First-principles data

r²SCAN with HSE06 band edges gives Al on Zn's site in Mg2ZnS3 (Cc) (in the growth that favours it most) (remark: further charges may be stable) a defect formation energy E^f for a mid-gap Fermi level of -0.51 eV.
r²SCAN with HSE06 band edges predicts that V on Ir's site in IrV3O9 (C2/c) (in the growth that favours it most) (remark: further charges may be stable) has a defect formation energy E^f for a mid-gap Fermi level of 0.03 eV.
r²SCAN with HSE06 band edges predicts that the Nᵢ defect in Mg₂TaN₃ (C2/m) (in the growth environment that most promotes this defect) has a defect formation energy E^f for a mid-gap Fermi level of 4.69 eV.
r²SCAN with HSE06 band edges gives Al vacancy in Cu3GaAl2Se6 (C2) (site 2a at 0 0.5 0, in the growth that favours it most) (remark: further charges may be stable) a defect formation energy E^f for a mid-gap Fermi level of 1.42 eV.
r²SCAN+rVV10 with HSE06 band edges predicts that the Cuᵢ defect in rhombohedral BiI₃ (in the growth environment that most promotes this defect) (remark: further charges may be stable) has a defect formation energy E^f for a mid-gap Fermi level of 0.76 eV.
r²SCAN with HSE06 band edges predicts that N on S's site in GaPSeS3 (P1) (site 1a at 0.36 0.86 0.26, in the growth that favours it most) (remark: further charges may be stable) has a defect formation energy E^f for a mid-gap Fermi level of 1.81 eV.
r²SCAN with HSE06 band edges predicts that interstitial H in YSi3N5 (P212121) (in the growth that favours it most) has a defect formation energy E^f for a mid-gap Fermi level of 1.03 eV.
r²SCAN+rVV10 with HSE06 band edges predicts that the Li_Mg defect in MgCd₄S₅ (I-4) (in the growth environment that most promotes this defect) has a defect formation energy E^f for a mid-gap Fermi level of 0.37 eV.